At the ensemble Monte Carlo (on r²SCAN's valleys corrected by HSE06) level, ZnAl2Te4 in I-4 shows an electron velocity roll-off from the peak field Ep to 2E_p of 12 %, a peak electron drift velocity of 0.69 10⁷ cm/s, an electric field to reach 90% of the maximum electron drift velocity of 67 kV/cm, a Monte Carlo electron mobility along the field of 150 cm² V⁻¹ s⁻¹, an electron ⟨E⟩ at 100 kV/cm of 0.174 eV and an average electron velocity over the first 50 nm at 100 kV/cm of 0.73 10⁷ cm/s.